Calculated properties

hexagonal TaReS₄ (tantalum rhenium sulfide) (P6̄m2); rev-vdW-DF2; cell volume 110.7 Å³; number of atoms in the cell 6
orthorhombic InGa₂BP₃Sb (Amm2); r²SCAN; cell volume 337.1 Å³; number of formula units Z 2
Y2RuB6 (Pbam); r²SCAN; cell volume 385.6 Å³; number of atoms in the cell 36
monoclinic hafnium(IV) silicate (P2₁); GGA-PBEsol; cell volume (Z = 4) 498.6 Å³; volume per atom 20.78 Å³
cubic Au₇Si (gold silicide) (Fm3̄m); TM; cell volume 539.2 Å³; number of atoms in the cell 32
monoclinic Bi₃SbTe₆ (Cm); PBE+D3(BJ); cell volume 662.1 Å³; number of formula units Z 2
monoclinic Sn₂Ge₃SSe₄ (Cm); MACE-MPA-0 (machine-learned potential); cell volume 494.4 Å³; number of formula units Z 2
monoclinic CdHg₃Se₂Te₂ (Pm); MACE-MPA-0 (machine-learned potential); cell volume 271.1 Å³; number of formula units Z 1